Crystal; Space group; Method; Result
trigonal Sr2YMn2FeO9; No. 165; HSE06; "unit-cell volume 330.0 Å³; number of atoms in the cell 30"
rhombohedral Ga2SeS; No. 160; r2SCAN+D3(BJ); unit-cell volume (hexagonal axes, 12 atoms) 275.2 Å³
rhombohedral Li2Er4H4S5; No. 166; PBEsol; unit-cell volume (hexagonal axes, Z = 3) 633.1 Å³
orthorhombic copper thiochromite; No. 62; r²SCAN; "unit-cell volume (28 atoms) 474.6 Å³; volume per atom 16.95 Å³"
hexagonal RbBaAlF6; No. 186; r2SCAN+rVV10; "unit-cell volume 258.5 Å³; number of formula units Z 2"
Gd16CoSi7O40; P1; r²SCAN; "unit-cell volume (64 atoms) 835.2 Å³; volume per atom 13.05 Å³"
tetragonal Ni12FeO13; No. 87; r2SCAN+U; "unit-cell volume 480.0 Å³; number of atoms in the cell 52; volume per atom 9.230 Å³"
Y4PtGa3; Imm2; PET-MAD-S 1.6 (machine-learned potential); unit-cell volume (Z = 2) 375.9 Å³
Ti4GaC2Se; P-6m2; r²SCAN; "unit-cell volume 108.4 Å³; number of atoms in the cell 8; volume per atom 13.55 Å³"
CsCl-type GdCd; Pm-3m; r²SCAN; "unit-cell volume (Z = 1) 53.06 Å³; volume per atom 26.53 Å³"
Pd2B; I4/mcm; PBE; "unit-cell volume 145.0 Å³; number of atoms in the cell 12; volume per atom 12.08 Å³"
LaSiO; R-3m; LDA; "unit-cell volume (hexagonal axes) 347.3 Å³; number of formula units Z 6"
tetragonal SrCrHO2; No. 123; r²SCAN; "unit-cell volume 54.80 Å³; number of atoms in the cell 5"
rhombohedral YLuO3; No. 161; MACE-MPA-0 (machine-learned potential); "unit-cell volume (hexagonal axes) 426.4 Å³; number of formula units Z 6"
FeVO3; R3c; r2SCAN+U; "unit-cell volume (hexagonal axes) 304.8 Å³; number of formula units Z 6; volume per atom 10.16 Å³"
monoclinic TlYI4; No. 12; r2SCAN+rVV10; unit-cell volume (12 atoms) 514.2 Å³
Sr2ThSi4O12; P4/nbm; PBEsol; "unit-cell volume 519.5 Å³; number of formula units Z 2; volume per atom 13.67 Å³"
La3BiMn8O20; Pm; r2SCAN+U; "unit-cell volume 381.8 Å³; number of formula units Z 1"
orthorhombic Cd3STe2; No. 44; SOGGA; "unit-cell volume 364.9 Å³; number of formula units Z 2"
monoclinic Ag3TiF7; No. 8; r2SCAN+rVV10; unit-cell volume (22 atoms) 289.0 Å³
NiInZrS3; P21/m; r²SCAN; "unit-cell volume 257.4 Å³; number of atoms in the cell 12"
YCuSi; P4/nmm; r²SCAN; "unit-cell volume 110.0 Å³; number of formula units Z 2"
tetragonal CsAuC2; No. 123; PBEsol; unit-cell volume (Z = 1) 116.7 Å³
hexagonal CeNiSi; No. 194; r²SCAN; "unit-cell volume 111.7 Å³; number of formula units Z 2"